Br2Mg in P63mc, no. 186; r2SCAN+D3(BJ); conventional cell volume: 158.2 Å³; number of formula units Z: 2
CoFe4Pd in Pm, no. 6; PBEsol; unit cell volume (Z = 1): 70.93 Å³
LaPtBN in P4/nmm; r²SCAN; cell volume V: 115.8 Å³; number of atoms in the cell: 8
Au2BiCu10In3 in Pmmm, no. 47; MACE-MPA-0 (machine-learned potential); unit-cell volume (16 atoms): 251.0 Å³; volume per atom: 15.68 Å³
ordered WS0.5Se1.5 in P3m1, no. 156; rev-vdW-DF2; conventional cell volume (6 atoms): 121.0 Å³; volume per atom: 20.16 Å³
B2In2Ir5Mg in P4/mbm, no. 127; r²SCAN; volume of the unit cell (20 atoms): 275.8 Å³
O6Pb2RuSn in C2/m, no. 12; MACE-MPA-0 (machine-learned potential); volume of the conventional unit cell: 268.0 Å³; number of atoms in the cell: 20
InSSb3Te5 in Cm, no. 8; PET-OMAD-S+D3(BJ) (machine-learned potential); cell volume V: 559.5 Å³; number of atoms in the cell: 20
Ca6CrFeN6 in P-6, no. 174; r²SCAN; conventional cell volume (Z = 1): 224.0 Å³
Co2Cs4N7ReV in P-1, no. 2; r²SCAN; unit-cell volume: 607.8 Å³; number of formula units Z: 2
PbSe2Zn in P3m1, no. 156; PBEsol; cell volume (Z = 1): 116.2 Å³
zinc blende CSn in F-43m, no. 216; PBEsol; volume of the conventional unit cell (Z = 4): 127.5 Å³; volume per atom: 15.94 Å³
Y2O in Fddd; MACE-MPA-0 (machine-learned potential); unit-cell volume: 482.9 Å³; number of formula units Z: 8
BiF6Lu in P-6, no. 174; r2SCAN+rVV10; cell volume V (8 atoms): 108.8 Å³; volume per atom: 13.60 Å³
Al2C2Nb3W in P3m1, no. 156; PBEsol; cell volume: 111.9 Å³; number of atoms in the cell: 8
Co3HfMnSc in R3m, no. 160; r2SCAN+rVV10; unit cell volume (hexagonal axes, Z = 3): 250.4 Å³
AsCs2PSr2 in P4mm, no. 99; PBEsol+D3(BJ); unit cell volume: 217.3 Å³; number of atoms in the cell: 6
MgSe2Zn in R3m, no. 160; PBEsol; unit-cell volume (hexagonal axes): 290.8 Å³; number of formula units Z: 3; volume per atom: 24.23 Å³
LiMnSe2 in P3m1, no. 156; r²SCAN; volume of the conventional unit cell: 96.00 Å³; number of formula units Z: 1; volume per atom: 24.00 Å³
PS4Y in I41/acd, no. 142; HSE06; cell volume V (Z = 16): 2206 Å³; volume per atom: 22.98 Å³
CdPbTe2 in R3m, no. 160; LDA; conventional cell volume (hexagonal axes): 418.5 Å³; number of formula units Z: 3; volume per atom: 34.87 Å³
AsCu2PSn in P4mm, no. 99; PET-OMat-S (machine-learned potential); unit cell volume: 99.91 Å³; number of formula units Z: 1; volume per atom: 19.98 Å³
Ag3Pt in P4/mmm, no. 123; TPSS; volume of the unit cell: 66.00 Å³; number of atoms in the cell: 4
AlNiPdZr in P63mc, no. 186; r²SCAN; unit-cell volume (Z = 2): 126.5 Å³; volume per atom: 15.81 Å³